When tetragonal Sc2Pd2Pb (P4/mbm) is calculated with PET-OMat-S (machine-learned potential), the unit cell volume (Z = 2) is 199.4 Å³ and the volume per atom is 19.94 Å³.
When orthorhombic CoSbSe (Pmn21) is calculated with r²SCAN+rVV10, the unit cell volume (6 atoms) is 110.0 Å³.
We ran r2SCAN meta-GGA on rhombohedral FrCrTe2 (R-3m) and found that its volume of the conventional unit cell (hexagonal axes) is 405.3 Å³ and its number of atoms in the cell is 12.
We ran r2SCAN meta-GGA on trigonal Cd2Zn4S3Se3 (P3m1) and found that its cell volume V is 275.7 Å³, its number of formula units Z is 1 and its volume per atom is 22.97 Å³.
We ran PET-OMat-S (machine-learned potential) on TiAlSb (P4/nmm) and found that its cell volume V is 118.2 Å³ and its number of formula units Z is 2.
When Ba2Sc2MnO6 (I4/mmm) is calculated with DFT (PBEsol), the cell volume V (22 atoms) is 320.6 Å³ and the volume per atom is 14.57 Å³.
We ran DFT (PBEsol) on orthorhombic YScBN3 (Imm2) and found that its cell volume (12 atoms) is 138.9 Å³.
We ran PET-MAD-S 1.6 (machine-learned potential) on cubic BaTaO3 (Pm-3m) and found that its cell volume is 68.23 Å³ and its number of atoms in the cell is 5.
When trigonal (NH4)6Sb4(SO4)3F12 (P3) is calculated with DFT-LDA, the volume of the conventional unit cell (183 atoms) is 1748 Å³.
When tetragonal V4WC4 (I4/m) is calculated with GFN1-xTB (tight binding), the cell volume (Z = 2) is 167.0 Å³.
When tetragonal TlAlSe2 (I4/mcm) is calculated with MS0, the volume of the conventional unit cell is 431.0 Å³ and the number of atoms in the cell is 16.
We ran DFT (PBE) on tetragonal Hf2Ge2PI (P4mm) and found that its volume of the conventional unit cell is 124.0 Å³ and its number of atoms in the cell is 6.
We ran AM05 on tetragonal Sr2ZrNbO6 (I4/m) and found that its unit-cell volume (Z = 2) is 267.7 Å³.
We ran DFT-LDA on TiW (Cmmm) and found that its unit cell volume is 60.96 Å³ and its number of formula units Z is 2.
When cubic K2AgSbBr6 (Fm-3m) is calculated with SevenNet-l3i5 (machine-learned potential), the volume of the conventional unit cell is 1423 Å³ and the number of atoms in the cell is 40.
When orthorhombic Sr3CaPd4Ag4 (Pmm2) is calculated with HSE12, the cell volume V (12 atoms) is 262.6 Å³.
When hexagonal Pd6GeSi2 (P-62m) is calculated with r2SCAN meta-GGA, the conventional cell volume (Z = 1) is 130.6 Å³ and the volume per atom is 14.51 Å³.
We ran r²SCAN+rVV10 on monoclinic ScGe3Te6 (P21/m) and found that its unit cell volume (20 atoms) is 583.8 Å³.
When orthorhombic CsRb3Br4F4 (Amm2) is calculated with r²SCAN+D4, the conventional cell volume is 661.4 Å³, the number of formula units Z is 2 and the volume per atom is 27.56 Å³.
When monoclinic Li2Mg5In2O9 (Cm) is calculated with r²SCAN+rVV10, the unit cell volume (36 atoms) is 353.5 Å³.
When cubic Ac2AsSe (Fd-3m) is calculated with r2SCAN meta-GGA, the unit cell volume (Z = 16) is 2083 Å³ and the volume per atom is 32.54 Å³.
We ran r2SCAN meta-GGA on cubic PdTl2Br6 (Fm-3m) and found that its unit-cell volume (36 atoms) is 1093 Å³.
When trigonal BaSrAg2Ga2 (P-3m1) is calculated with DFT (PBEsol), the conventional cell volume is 157.9 Å³ and the number of atoms in the cell is 6.
We ran DFT (PBE) on tetragonal PdAg3 (I4/mmm) and found that its unit cell volume is 136.8 Å³, its number of atoms in the cell is 8 and its volume per atom is 17.10 Å³.